First-principles data

[DFT (r2SCAN)] LaPtAuGa2 (space group P4/nmm): bulk modulus = 115 GPa
[r2SCAN+rVV10] I4/mcm Mo5Si3(101)/C2/m Nb6C5(11-1) interface: interface separation energy = 4.69 J m⁻², minimum interfacial distance = 2.04 Å, junction contact potential = 0.60 eV
[DFT (PBEsol)] CrCo2 (space group Cmcm), -1% biaxial strain in the (001) plane: calculated VBM–CBM gap = 0.0 eV
[DFT (r2SCAN)] LiYS2 (space group R-3m): hole effective mass mh* in the (001) plane = 2.3 m0, hole effective mass along c = 0.45 m0
[DFT (r2SCAN)] Ta2N (space group P-31m), substitutional Mo on the Ta site (Mo_Ta), 1 in 18: energy of substitution = 1.1 eV
[DFT (r2SCAN)] HoCoGe (space group Pnma): one-dimensional r.m.s. amplitude of vibration of holmium atoms at 298 K = 0.075 Å, one-dimensional r.m.s. amplitude of vibration of cobalt atoms at 298 K = 0.081 Å, one-dimensional r.m.s. amplitude of vibration of germanium atoms at 298 K = 0.072 Å
[DFT (PBEsol)] SrIn2P2 (space group P63/mmc): wavenumber of the lowest-lying optical phonon at the Brillouin zone centre (negative if imaginary) = 35.00 cm^-1, κl,avg (300 K) = 7.059 W/m·K, lattice contribution to the c-axis thermal conductivity at room temperature = 5.055 W/m·K, lattice thermal conductivity (κxx + κyy + κzz)/3 at room temperature with one isotope per element = 7.082 W/m·K
[r2SCAN with HSE06 band edges] Li5TlO4 (space group P42/nmc), substitutional Sn on the Tl site (Sn_Tl), in the growth that favours it most (remark: further charges may be stable): defect formation energy with EF halfway between the VBM and CBM = 0.44 eV
[r2SCAN+rVV10] C10H8N2O4S (space group P-1): occupation n_2p per C atom = 2.7, C 2p-band center vs. VBM (occupied states) = -4.70 eV, occupation n_1s per H atom = 0.7, H 1s-band center vs. VBM (occupied states) = -5.98 eV, occupation n_2p per O atom = 4.5, O 2p-band center vs. VBM (occupied states) = -2.76 eV
[DFT (r2SCAN)] PdSnSe (space group Pca21): g(EF) = 0.049 per eV per atom
[r2SCANh] LaCuS2 (space group P3m1), at 2 GPa: calculated minimum direct band gap = 2.819 eV
[DFT (r2SCAN)] δ-Ga (space group R-3m): C_abs/V of a small sphere in water (400–700 nm) = 3.5 μm²/μm³, C_abs/V of a small sphere in water (700–1350 nm) = 0.94 μm²/μm³
[DFT (r2SCAN)] CaBi2SnO6 (space group R3), -0.5% uniaxial strain along [11-20] (remark: without LO-TO splitting): maximum zone-center phonon frequency (no LO-TO splitting) = 622 cm^-1
[r2SCAN + spin-orbit coupling] Ag2CdGeTe2Se2 (space group Fmm2) (remark: The undoped crystal's own electrons and holes change the coefficient by 10 μV/K or more up to 10¹⁹ per cm³ at 300 K, up to 10²⁰ at 600 K and up to 10²⁰ at 900 K, and the second set's often at heavier doping and lower temperature too. Those values, of which some even have their sign reversed, hang on the gap, and on giving electrons and holes the same relaxation time. r2SCAN usually makes a gap too narrow. HSE06 gives these bands a gap of 0.41 eV): undoped electrical conductivity over relaxation time at room temperature = 0.43 ×10¹⁸ per Ω m s, undoped electrical conductivity over relaxation time at 600 K = 1.5 ×10¹⁸ per Ω m s, undoped electrical conductivity over relaxation time at 900 K = 3.2 ×10¹⁸ per Ω m s
[r2SCAN+D3(BJ)] Ti2VSe6 (space group C2/m), free-standing 2D crystal, 2 layers: magnetization M = 0.2 Bohr magnetons per atom
[DFT (r2SCAN)] In2Al4P3Sb3 (space group P3m1), -2% biaxial strain in the (0001) plane: length of lattice vector a = 4.125 Å, lattice parameter c = 20.95 Å, density = 4.280 g/cm3, average nearest-neighbor distance = 2.484 Å, shortest Al–neighbor distance in the first coordination shell = 2.353 Å, d_max from Al to its first coordination shell = 2.659 Å